DFT results

crystal & space group & system & theory & remark & result \\
\hline
TiAl3-type Pd3In & I4/mmm & Li substituting for In, 1 in 8 & r2SCAN+SOC & - & near-Fermi-level density of states (DOS, window half-width ≈ 0.4 eV) 0.608 states/eV per atom \\
C9H6N2O5 & P-1 & - & r2SCAN+rVV10 & - & electron DOS effective mass 6.6 m₀; effective density of states in the conduction band at 300 K 4.2e+20 per cm³; spacing of the two lowest CBs 0.22 eV; effective mass (holes) 8.3 m₀; hole density-of-states effective mass 8.4 m₀; hole effective density of states (Nv) at 300 K 6.1e+20 per cm³ \\
tetragonal RuNiZr2Sb2 & I-42d, no. 122 & holes in the valence band & r2SCAN+SOC & The undoped crystal's own electrons and holes change the coefficient by 10 μV/K or more up to 10¹⁸ per cm³ at 600 K and up to 10¹⁹ at 900 K, and the second set's often at heavier doping and lower temperature too. Those values, of which some even have their sign reversed, hang on the gap, and on giving electrons and holes the same relaxation time. HSE06 gives these bands a gap of 0.83 eV & (S²σ/τ)_max at T = 300 K 23 ×10¹⁰ W/(m K² s); (S²σ/τ)_max at T = 600 K 53 ×10¹⁰ W/(m K² s); (S²σ/τ)_max at T = 900 K 70 ×10¹⁰ W/(m K² s) \\
monoclinic AcCe2Rb3Te6 & C2/m, no. 12 & - & r2SCAN+rVV10 & - & V_zz(Ac) 6.73 ×10²¹ V/m²; asymmetry parameter of the electric field gradient at Ac 0.03 \\
tetragonal Ti2Pu2O5S2 & I4/mmm, no. 139 & - & r2SCAN & - & saturation magnetic polarisation J_s 0.69 T; spin polarization at the Fermi level 91 % \\
orthorhombic chromium arsenate & Pnma, no. 62 & - & r2SCAN+U & - & density 4.70 g/cm^3; energy above the lowest-energy combination of other phases 19 meV atom⁻¹ \\
trigonal Ti4MnS8 & P-3m1, no. 164 & - & r2SCAN+rVV10 & - & bulk resistivity times mean free path along the axis where the product is largest 533 ×10⁻¹⁶ Ω m²; degree of spin polarization of the current -70 % \\
monoclinic scandium(III) selenide & C2/m, no. 12 & temperature: 300 K & r2SCAN & - & phonon thermal conductivity along the a axis 4.8 W/mK; κ_ph ∥ b 4.4 W/mK; lattice thermal conductivity κ_l in the c direction 3.9 W/mK \\
cubic H8N2ClF & F-43m, no. 216 & at 7.5 GPa & BEEF-vdW & - & harmonic mean of the directional hole effective masses 1.735 m₀ \\
tetragonal Cu2Nb & I4/mmm, no. 139 & - & PBEsol & - & lowest zone-centre optic mode frequency (negative when imaginary) 157.7 cm-1; phonon contribution to the basal-plane electrical resistivity at 300 K 14.02 micro-ohm cm; phonon-limited resistivity along the c axis at 300 K 20.22 micro-ohm cm; dimensionless electron–phonon coupling λ_el-ph 0.789; conduction-electron mean free path at 300 K 4.375 nm \\
tetragonal ZnRb2CsH5 & I4/mcm, no. 140 & - & r2SCAN & - & V_zz(Cs) -5.31 ×10²¹ V/m²; asymmetry parameter of the electric field gradient at Cs 0.00; absolute value of eQV_zz/h at the cesium nucleus 0.441 MHz; highest Cs NQR frequency 0.094 MHz; V_zz(Rb) -3.21 ×10²¹ V/m²; asymmetry parameter of the electric field gradient at Rb 0.00 \\
tetragonal HgMgS2 & P-4m2, no. 115 & - & r2SCAN & - & most intense Raman peak 53 cm-1; area fraction of the most intense Raman line in per cent 85; scattering efficiency of the most intense Raman band 3000 ×10⁻⁹ per cm per sr; Raman scattering efficiency integrated over the whole spectrum 3600 ×10⁻⁹ per cm per sr; average electronic dielectric constant 5.64 \\